{"compound": "NiCoHfSi3", "space_group": "R3m", "method": "PBEsol", "N(E) within ~0.4 eV of EF [states/eV per atom]": 0.393}